{"compound": "pseudowollastonite-type SrGeO3", "space_group": "C2/c", "method": "r²SCANh", "net magnetic moment [μB per formula unit]": 0.00}